Compound  Symmetry  Method  Result
TiSbO₂  Cmc2₁, orthorhombic  r2SCAN+U+rVV10  volume of the conventional unit cell 2416 Å³; number of atoms in the cell 160; volume per atom 15.10 Å³
Ga₃PdCa₃Ge₂  P6̄2m, hexagonal  PBEsol  volume of the conventional unit cell (Z = 1) 177.8 Å³
ReTiV₂S₈  Pm, monoclinic  rVV10  volume of the conventional unit cell (24 atoms) 436.6 Å³
Cd₂GeS₄  I4̄2m, tetragonal  PBEsol  volume of the conventional unit cell (Z = 2) 342.3 Å³; volume per atom 24.45 Å³
FeWMg₂  P4/nmm, tetragonal  r²SCAN  volume of the conventional unit cell 285.8 Å³; number of atoms in the cell 16
Ni₂Cu₃Ru  P3m1, trigonal  PBEsol  volume of the conventional unit cell (Z = 1) 69.23 Å³; volume per atom 11.54 Å³
ReMoTe₄  P6̄m2, hexagonal  vdW-DF-cx  volume of the conventional unit cell (6 atoms) 149.7 Å³
CrVAs₂  Pmn2₁, orthorhombic  PBEsol  volume of the conventional unit cell (8 atoms) 113.9 Å³; volume per atom 14.24 Å³
CuS2  R-3m  r²SCAN  volume of the conventional unit cell (hexagonal axes) 154.5 Å³; number of formula units Z 3
Co₅Si₆  Immm, orthorhombic  r2SCAN+rVV10  volume of the conventional unit cell (Z = 2) 239.9 Å³; volume per atom 10.90 Å³
Ca2CdIn(OH)S4  P-3m1  HSEsol  volume of the conventional unit cell (Z = 2) 381.4 Å³
Ga₃InSe₂S₂  P3m1, trigonal  PBE+D3(BJ)  volume of the conventional unit cell (8 atoms) 194.2 Å³